Computed values

With r²SCAN+rVV10, we obtain for hexagonal MgB2 (0001) on an antifluorite Na2O (111) substrate (remark: this method failed a lab check: work of separation) a work of separation of 0.706 J/m².

Calculations on the SrCa2CdO4 (01-18) surface (R-3m) with r2SCAN meta-GGA yield a surface energy of 0.69 J/m2.

With r²SCAN+SOC, we obtain for conduction electrons in InAsSe3 (C2/m) (remark: The undoped crystal's own electrons and holes change the coefficient by 10 μV/K or more up to 10¹⁹ per cm³ at 600 K and up to 10¹⁹ at 900 K, and the second set's often at heavier doping and lower temperature too. Those values hang on the gap, and on giving electrons and holes the same relaxation time. r2SCAN usually makes a gap too narrow. HSE06 gives these bands a gap of 0.87 eV) a Seebeck coefficient at 600 K (doping 1e+18 per cm³) of -252 μV/K, a Seebeck coefficient at 600 K (doping 1e+19 per cm³) of -311 μV/K and a Seebeck coefficient at 600 K (doping 1e+20 per cm³) of -145 μV/K.

Calculations on SrMoS3 (Pm-3m) with AM05 yield a formation energy of -0.93 eV/atom.

Calculations on Cu2SbTe2 (P63/mmc) with r²SCAN+rVV10 yield a quadrupole coupling size (Sb) of 251 MHz, a highest NQR line (Sb) of 75.2 MHz, a field gradient Vzz (Te) of 9.78 ×10²¹ V/m² and a field gradient's asymmetry (Te) of 0.00.

Calculations on Ti8N3O2 (C2/m) with MACE-MPA-0 (machine-learned potential) yield a lowest optical phonon at the zone centre (negative if imaginary) of 137.8 cm⁻¹.

Calculations on Ca3LaFe4C4 (I4mm) ((100) in-plane biaxial strain of -1%) with DFT (PBEsol) yield a lowest optical phonon at the zone centre (negative if imaginary) of 92.65 cm⁻¹.

Calculations on Hf2Ti3In2 (C2/m) with r2SCAN meta-GGA yield a largest spin moment within a sphere of 1.13 μB.